According to r2SCAN, InBiSb2O8 in I-4 has a unit cell volume of 304.1 Å³ and a number of formula units Z of 2.